1. lithium lead selenide Li₂PbSe₂ (No. 164): perturbation theory for the dielectric response (r²SCAN) optical dielectric constant entering the Fröhlich polaron model 7.15